Calculated properties

With DFT (r2SCAN), we obtain for CrS3V [P-1] a cell volume (Z = 2) of 172.8 Å³.

With PET-OMAD-S (machine-learned potential), we obtain for SeSn3Te2 [P-3m1] a volume of the conventional unit cell of 176.0 Å³ and a number of atoms in the cell of 6.

With PET-OMat-S (machine-learned potential), we obtain for GaNi2Y2 [Immm] a volume of the unit cell of 186.1 Å³ and a number of atoms in the cell of 10.

Calculations on B2BaCuO5 [C2] with RPBE yield a cell volume V (18 atoms) of 259.4 Å³ and a volume per atom of 14.41 Å³.

With r2SCAN+U, we obtain for GaMnO3 [Cmcm] a cell volume V of 210.0 Å³ and a number of formula units Z of 4.

With r2SCAN+rVV10, we obtain for Ba8Cu2Ni [C2/m] a volume of the conventional unit cell of 1057 Å³, a number of atoms in the cell of 22 and a volume per atom of 48.05 Å³.

With PBE+D3(BJ), we obtain for CdS (cadmium sulfide) [P-6m2] a unit cell volume (2 atoms) of 41.24 Å³.

Calculations on Ag13Cu10Te3I21 [Pmm2] with r2SCAN+rVV10 yield a unit cell volume (Z = 1) of 1416 Å³.

With DFT (r2SCAN), we obtain for CNbSV [R3m] a conventional cell volume (hexagonal axes) of 153.3 Å³ and a number of atoms in the cell of 12.

With DFT-PBEsol, we obtain for LaAuO2 [R-3m] a cell volume V (hexagonal axes) of 226.9 Å³ and a number of atoms in the cell of 12.

Calculations on PSbSiZn [Cc] with DFT (r2SCAN) yield a unit cell volume (16 atoms) of 364.4 Å³.

Calculations on C15 CaIr2 [Fd-3m] with DFT-PBEsol yield a cell volume of 420.3 Å³ and a number of formula units Z of 8.